Calculations on Cd2CuIr4Mn (space group P4/mmm, #123) with PBEsol (remark: doubtful: it relaxed to a cell whose proportions differ from the given one's by over 8%) yield a total spin moment per formula unit of 0.00 μB.